r2SCAN+D3(BJ) predicts that WMo2Se3Te3 [Cm] has a volume of the unit cell (18 atoms) of 416.1 Å³ and a volume per atom of 23.11 Å³.
PET-OMat-S (machine-learned potential) gives In2B5P2Sb5 [Cm, no. 8] a volume of the unit cell (28 atoms) of 549.4 Å³.
BLYP gives antifluorite Mg2Sn [Fm-3m] a volume of the unit cell (Z = 4) of 326.2 Å³.
r2SCAN gives Bi2AgK2Rb3 [R-3m, no. 166] a volume of the unit cell (hexagonal axes) of 991.2 Å³ and a number of atoms in the cell of 24.
MACE-MPA-0 (machine-learned potential) predicts that ordered Mg0.2Cd0.4Zn0.4S [R3m, no. 160] has a volume of the unit cell (hexagonal axes) of 694.9 Å³ and a number of atoms in the cell of 30.
EAM (force field) gives FePtNi2 [Pmm2] a volume of the unit cell (Z = 2) of 93.51 Å³ and a volume per atom of 11.69 Å³.
PBEsol gives Nb5MnPt4 [P4/mmm] a volume of the unit cell of 155.4 Å³, a number of atoms in the cell of 10 and a volume per atom of 15.54 Å³.
vdW-DF2 predicts that WSrF6 [C2, no. 5] has a volume of the unit cell (Z = 2) of 281.6 Å³.
r2SCAN+D3(BJ)-ATM predicts that ordered Mg0.5Cd0.25Zn0.25Se [P-42m, no. 111] has a volume of the unit cell (8 atoms) of 205.1 Å³.
r2SCAN+rVV10 gives BiY3O6 [R-3, no. 148] a volume of the unit cell (hexagonal axes, Z = 24) of 3706 Å³ and a volume per atom of 15.44 Å³.
PET-MAD-S 1.6 (machine-learned potential) gives CdZn3Te4 [P-43m, no. 215] a volume of the unit cell of 240.9 Å³ and a number of formula units Z of 1.
r2SCAN gives RhPt5Sn2 [Pbam] a volume of the unit cell of 257.1 Å³ and a number of formula units Z of 2.